First-principles data

* SnGeSe2 (P21/m): rev-vdW-DF2 cell volume 203.9 Å³, number of atoms in the cell 8
* AgGeTaO₅ (#15): r2SCAN unit cell volume (32 atoms) 420.8 Å³, volume per atom 13.15 Å³
* K₂IrF₆ (potassium hexafluoroiridate(IV)) (#164): optB88-vdW volume of the unit cell (9 atoms) 128.0 Å³
* YAg4In (Cmmm): PET-OMat-S (machine-learned potential) unit cell volume (Z = 2) 257.7 Å³
* AuSrO₂ (#12): MACE-MPA-0 (machine-learned potential) conventional cell volume (Z = 4) 261.1 Å³
* RhSbTe₃ (#62): PBE volume of the unit cell 570.2 Å³, number of formula units Z 4
* CuTaHf (#129): r2SCAN volume of the unit cell (Z = 2) 102.8 Å³, volume per atom 17.14 Å³
* ZnCd₄S₅ (#119): PBEsol+U unit cell volume 469.5 Å³, number of formula units Z 2, volume per atom 23.48 Å³
* LuVO4 (P2/c): WC unit cell volume (12 atoms) 130.2 Å³, volume per atom 10.85 Å³
* BiLaOSe₂ (#129): rev-vdW-DF2 volume of the conventional unit cell (10 atoms) 250.6 Å³
* CuCo₃VTa (#160): HSE06 (remark: doubtful: the cells may be in different spin or electronic states, so their differences needn't come from the stated change) volume of the unit cell (hexagonal axes, 18 atoms) 216.3 Å³
* ordered Si₀.₇₅Ge₀.₂₅O₂ (#81): rigid-ion Morse (force field) (remark: doubtful) volume of the unit cell 215.1 Å³, number of atoms in the cell 12, volume per atom 17.93 Å³
* AuMoTi₂ (#225): r2SCAN+SOC volume of the unit cell (16 atoms) 255.1 Å³
* ordered PbS₀.₅Se₀.₅ (#12): PBEsol unit-cell volume (16 atoms) 432.5 Å³, volume per atom 27.03 Å³
* IrThSi (#109): PBE unit cell volume 253.0 Å³, number of atoms in the cell 12
* Li5SbTe (P4/mmm): r2SCAN+rVV10 unit cell volume 138.0 Å³, number of formula units Z 1
* K₄Br₂IClF₄ (#38): PBEsol unit cell volume 575.1 Å³, number of formula units Z 2
* Sn₁₅HgCa₁₆O₄₈ (#146): B3LYP conventional cell volume (hexagonal axes) 3302 Å³, number of formula units Z 3
* tetragonal bismuthyl bromide (#129): SevenNet-0+D3(BJ) (machine-learned potential) cell volume V (6 atoms) 124.1 Å³
* NaCl-type neptunium mononitride: r2SCAN conventional cell volume 122.3 Å³, number of atoms in the cell 8
* Li₄OCl₂ (#139): r2SCAN cell volume V (14 atoms) 182.6 Å³
* GaPtLi₂ (#216): r2SCAN cell volume 217.4 Å³, number of formula units Z 4
* CaI₂ (calcium diiodide) (#136): r2SCAN+rVV10 unit cell volume (Z = 2) 250.5 Å³
* Hf₂NaN₃ (#164): LDA cell volume V (6 atoms) 72.44 Å³, volume per atom 12.07 Å³
* CuNi₂Hf (#139): PBEsol unit-cell volume (Z = 2) 102.9 Å³
* ordered AgI₀.₅Cl₀.₅ (#166): r2SCAN+rVV10 unit cell volume (hexagonal axes, 12 atoms) 291.2 Å³, volume per atom 24.27 Å³
* V₅La₂Sb₃ (#38): r2SCAN+rVV10 conventional cell volume 3686 Å³, number of formula units Z 16
* SnGaNiMn (#216): AM05 cell volume (Z = 4) 243.7 Å³
* BaSiP₂ (#15): r2SCAN+rVV10 cell volume 397.3 Å³, number of atoms in the cell 16
* Na₂As₂SnS₆ (#147): SevenNet-0 (machine-learned potential) volume of the unit cell 261.7 Å³, number of atoms in the cell 11
* AlInSb₂ (#160): HSE06 cell volume V (hexagonal axes) 384.7 Å³, number of formula units Z 3
* AlN (aluminium nitride) (#216): LDA cell volume V 82.19 Å³, number of atoms in the cell 8